| Formula | Symmetry | Case | Functional | Result |
|---|---|---|---|---|
| osmium | P63/mmc | biaxially strained by +1.6% in the (0001) plane, cell otherwise fixed | SevenNet-0 (machine-learned potential) | elastic strain energy 18.82 meV/atom; avg. in-plane stress (+ = tension) 12.75 GPa |
| SrAl2S4 | Cccm | - | DD-r2SCANH with spin-orbit coupling | calculated band gap 5.8 eV |